Within r2SCAN+U and HSE06, NiCoMnF6 (P42nm, no. 102) (remark: signs depend on the cell's orientation) is found to have a piezoelectric constant e15 of -0.02 C m⁻², a piezoelectric constant e31 of -0.01 C m⁻² and a piezoelectric constant e33 of 0.00 C m⁻². Within HSE06, interfacial S occupying the P site at the Au(001)/InP(001) contact (areal density 1.43 × 10¹⁴ cm⁻²) (remark: a lone dopant may differ; an idealized interface; the same calculation in r2SCAN failed its lab check on Si and Ge) is found to have an electron barrier height of 0.13 eV and a Schottky barrier height for holes of 1.22 eV. Within r2SCAN, ZrTi2Te (Cmcm, no. 63) is found to have a ρλ product along the least favorable axis of 30.7 ×10⁻¹⁶ Ω m². Within r2SCAN+U, Co2(SeO3)F2 (Pnma, no. 62) is found to have a magnetic moment of 0.0 Bohr magnetons per atom. Bi2Si3O9 (P63/m) was studied in AM05, where its theoretical band gap Eg equals 3.6 eV. Li2NiMn2O6 (Cmce) was studied in r2SCAN+U, where its E_f equals -1.9 eV atom⁻¹. Within r2SCAN, Ta5Nb4W (P4/mmm) is found to have a nearest-neighbour bond length d(Ta–W) of 2.80 Å and a nearest-neighbour bond length d(Ta–Nb) of 2.85 Å. NbW3Mo2(130) surface (Imma, no. 74) was studied in r2SCAN, where its specific surface energy equals 3.4 J/m^2.